Calculated properties

Within LDA, 3R-CuInO₂ is found to have a lowest optical phonon at the zone centre (negative if imaginary) of 120.8 cm⁻¹.
antifluorite Be₂C ((001) in-plane biaxial strain of -3%) was studied in PBEsol, where its lowest optical phonon at the zone centre (negative if imaginary) equals 692.7 cm⁻¹, its mean lattice thermal conductivity at 300 K equals 149.7 W/(m K), its lattice thermal conductivity across the c axis at 300 K equals 148.9 W/(m K), its lattice thermal conductivity along the c axis at 300 K equals 151.4 W/(m K) and its mean lattice thermal conductivity at 300 K with a single isotope of each element equals 152.1 W/(m K). As measured, unstrained Be2C (Fm-3m) has a thermal conductivity of 0.209 W/(cm K) (298 to 898 K). As measured, unstrained Be2C (cubic, Fm-3m) has a thermal conductivity of 21 W/(m K) (293 K).
IrRhAg2 in P3m1 was studied in r²SCAN, where its lowest optical phonon at the zone centre (negative if imaginary) equals 53.30 cm⁻¹.
NaCdSi in P4/nmm was studied in r²SCAN, where its lowest optical phonon at the zone centre (negative if imaginary) equals 82.87 cm⁻¹.
Within r²SCAN, CuRh in P-3m1 is found to have a lowest optical phonon at the zone centre (negative if imaginary) of 79.54 cm⁻¹.
Within PBEsol, 2H-AlP is found to have a lowest optical phonon at the zone centre (negative if imaginary) of 99.10 cm⁻¹, a mean lattice thermal conductivity at 300 K of 78.15 W/(m K), a lattice thermal conductivity across the c axis at 300 K of 78.44 W/(m K) and a mean lattice thermal conductivity at 300 K with a single isotope of each element of 78.15 W/(m K). Experiment gives AlP (F-43m) a thermal conductivity of 0.9 W/(cm K) (300 K). Experiment gives AlP (sphalerite, F-43m) a thermal conductivity of 92 W/(m K) (300 K).
B2 MgAg in Pm-3m ((001) in-plane biaxial strain of +4.5%, no out-of-plane cell relaxation) was studied in EAM (force field), where its lowest optical phonon at the zone centre (negative if imaginary) equals 188.6 cm⁻¹.
VTaC2 in P-6m2 was studied in PBEsol, where its lowest optical phonon at the zone centre (negative if imaginary) equals 253.1 cm⁻¹.
TiTaAl2 in I4/mmm was studied in PET-OMAD-S (machine-learned potential), where its lowest optical phonon at the zone centre (negative if imaginary) equals 154.4 cm⁻¹.
Within PBE, AgWO₃ in Pm-3m is found to have a lowest optical phonon at the zone centre (negative if imaginary) of 93.24 cm⁻¹.
Within LDA, antifluorite Mg₂Ge is found to have a lowest optical phonon at the zone centre (negative if imaginary) of 221.6 cm⁻¹.
Within MACE-MPA-0 (machine-learned potential), ZrNbMo2 in Fm-3m is found to have a lowest optical phonon at the zone centre (negative if imaginary) of 144.4 cm⁻¹.
Within LDA, B₂NP in P3m1 is found to have a lowest optical phonon at the zone centre (negative if imaginary) of 279.0 cm⁻¹.
alpha-Li₂O ([001]–[110] shear strain: +1.5%) was studied in PET-OMat-S (machine-learned potential), where its lowest optical phonon at the zone centre (negative if imaginary) equals 425.4 cm⁻¹, its mean lattice thermal conductivity at 300 K equals 19.87 W/(m K) and its mean lattice thermal conductivity at 300 K with a single isotope of each element equals 20.53 W/(m K).
KLiTe in P4/nmm (at 4 GPa) was studied in PBEsol, where its lowest optical phonon at the zone centre (negative if imaginary) equals 71.49 cm⁻¹, its mean lattice thermal conductivity at 300 K equals 5.131 W/(m K), its lattice thermal conductivity across the c axis at 300 K equals 6.309 W/(m K), its lattice thermal conductivity along the c axis at 300 K equals 2.775 W/(m K) and its mean lattice thermal conductivity at 300 K with a single isotope of each element equals 5.425 W/(m K).
Within r²SCAN, HfMoN₂ in P-6m2 is found to have a lowest optical phonon at the zone centre (negative if imaginary) of 97.92 cm⁻¹.
AlVO4 in P-421m was studied in SevenNet-0 (machine-learned potential), where its lowest optical phonon at the zone centre (negative if imaginary) equals -119.3 cm⁻¹.
Within PET-OMat-S (machine-learned potential), TaRuAgAl in I-4m2 is found to have a lowest optical phonon at the zone centre (negative if imaginary) of 74.89 cm⁻¹.
InAuCuSb in P3m1 was studied in r²SCAN, where its lowest optical phonon at the zone centre (negative if imaginary) equals 77.95 cm⁻¹.
Within PET-OMat-S (machine-learned potential), MgCdS2 in P3m1 is found to have a lowest optical phonon at the zone centre (negative if imaginary) of 65.14 cm⁻¹.
Within EAM (force field), Mo₂PtAg in Pmm2 is found to have a lowest optical phonon at the zone centre (negative if imaginary) of 52.79 cm⁻¹.
Within r²SCAN, rock-salt NbC (uniaxially strained by +2.4% along [110]) is found to have a lowest optical phonon at the zone centre (negative if imaginary) of 480.7 cm⁻¹.
Within PET-OMAD-S (machine-learned potential), TiNb₂Al in P4/mmm is found to have a lowest optical phonon at the zone centre (negative if imaginary) of 139.1 cm⁻¹.
CdInAlO₄ in R3m was studied in PBEsol, where its lowest optical phonon at the zone centre (negative if imaginary) equals 68.09 cm⁻¹ and its lattice thermal conductivity across the c axis at 300 K equals 13.68 W/(m K).
Within PBE, Cd4S3Se in P3m1 (-1.5% biaxial strain in the (0001) plane) is found to have a lowest optical phonon at the zone centre (negative if imaginary) of 31.88 cm⁻¹.
CdCo2Ge in Fm-3m was studied in PET-OMat-S (machine-learned potential), where its lowest optical phonon at the zone centre (negative if imaginary) equals 154.1 cm⁻¹.
Within LAK, zinc-blende AlAs in F-43m (uniaxially strained by +1.5% along [001]) is found to have a lowest optical phonon at the zone centre (negative if imaginary) of 359.8 cm⁻¹.
ordered Ga₀.₂₅Al₀.₇₅As in I-42m was studied in PBEsol, where its lowest optical phonon at the zone centre (negative if imaginary) equals 86.40 cm⁻¹, its mean lattice thermal conductivity at 300 K equals 38.81 W/(m K), its lattice thermal conductivity across the c axis at 300 K equals 39.34 W/(m K), its lattice thermal conductivity along the c axis at 300 K equals 37.74 W/(m K) and its mean lattice thermal conductivity at 300 K with a single isotope of each element equals 39.16 W/(m K).
ordered PtGe₀.₅Si₀.₅ in P4mm was studied in MACE-MPA-0 (machine-learned potential), where its lowest optical phonon at the zone centre (negative if imaginary) equals 75.05 cm⁻¹.
Within PET-OMat-S (machine-learned potential), CrFePtNi in P4mm is found to have a lowest optical phonon at the zone centre (negative if imaginary) of 110.0 cm⁻¹.
B₂NAs in P-4m2 (uniaxially strained by -1.5% along [110]) was studied in PBEsol, where its lowest optical phonon at the zone centre (negative if imaginary) equals 304.3 cm⁻¹.
AlB2-type ScB₂ in P6/mmm ((10-10) in-plane biaxial strain of +1.6%, no out-of-plane cell relaxation) was studied in CHGNet 0.3.0 (machine-learned potential), where its lowest optical phonon at the zone centre (negative if imaginary) equals 271.6 cm⁻¹.